Crystal & Symmetry & System & Method & Remark & Result \\
\hline
Cmcm BaPd(010) on P63/mcm Y5Si3(10-10) & - & - & r²SCAN+rVV10 & - & work of separation (WoS) 1.36 J/m^2; shortest interatomic distance across the interface 2.85 Å; work function of BaPd minus that of Y5Si3 -0.87 eV \\
NiSn2 & Fm-3m, No. 225 & - & r²SCAN+rVV10 & - & atomic volume 20 Å3/atom \\
Nb2Pd9Te & P4/mmm, No. 123 & - & r2SCAN & - & wavelength of the dip in reflectivity 470 nm; reflectivity at the dip 55 % \\
Sr2YAsO6 & Fm-3m, No. 225 & - & r2SCAN & has imaginary modes; without LO-TO splitting & top zone-centre optical mode 815 1/cm \\
C4H9Br3FMnN & P21 & - & r²SCAN+rVV10 & - & ⟨q_Bader⟩(N) -1.06 e; ⟨q_Bader⟩(H) 0.17 e; ⟨q_Bader⟩(Mn) 1.32 e; ⟨q_Bader⟩(C) 0.25 e; ⟨q_Bader⟩(Br) -0.70 e; ⟨q_Bader⟩(F) -0.68 e \\
amorphous 24.2Al2O3·46HfO2·29.8MgO & - & - & r²SCAN+rVV10 & a learned potential made the glass & Cahill minimum lattice thermal conductivity at 300 K 1.1 W m⁻¹ K⁻¹; Cahill–Pohl κ_min(T → ∞) 1.3 W m⁻¹ K⁻¹; longitudinal sound velocity 5.91 km/s; shear wave velocity 3.17 km/s \\
Zn7S4Te3 & R3m & - & r2SCAN & without LO-TO splitting & top zone-centre optical mode 330 1/cm \\
W3CrP8 & Cm, No. 8 & - & r2SCAN & - & enthalpy of formation -0.4 eV atom⁻¹ \\
SrNiH6(11-20) slab & R-3m, No. 166 & slab thickness = 7.0 Å & BEEF-vdW & - & conduction band minimum below the vacuum level 3.9 eV \\
ordered Ba0.25Sr0.75O & P63/mmc, No. 194 & - & PBEsol & - & Tr(κL)/3 at 300 K 3.549 W m⁻¹ K⁻¹; κ_lat ⊥ c at 300 K 3.164 W m⁻¹ K⁻¹; κL along the c axis at 300 K 4.318 W m⁻¹ K⁻¹; directionally averaged lattice thermal conductivity at 300 K without isotope scattering 3.555 W m⁻¹ K⁻¹ \\
BaMg9Pt2 & I41/amd, No. 141 & - & r2SCAN & - & bare conduction-electron plasma energy Ep 3.07 eV; lowest bare plasma energy over all polarisations 2.88 eV; energy of the lowest-lying plasmon 10.47 eV; −Re(ε)/Im(ε) at a wavelength of 633 nm 0.89; solar absorptance at zero transmittance 29 %; visible transmittance T_vis at a film thickness of 10 nm 31 % \\
Mo3Ru5 & P-6m2, No. 187 & iron incorporated on the molybdenum sublattice (site 2 of 2), 16.7% Fe substitution & HSE06 & - & N(E) within ~0.4 eV of EF 0.696 states/eV per atom \\